DFT results

1. Co1 In1 Mn2 in F-43m, #216: PET-OMat-S (machine-learned potential) (remark: not the ground state) cell volume V 231.6 Å³, number of atoms in the cell 16
2. C1 Ge2 Si5 in I-42m, #121: HISS cell volume V 278.1 Å³, number of atoms in the cell 16, volume per atom 17.38 Å³